Simulation summary

formula; symmetry; functional; calculated band gap including spin-orbit coupling [eV]
AcNi₂Ir₃; P6/mmm; r²SCAN; 0.00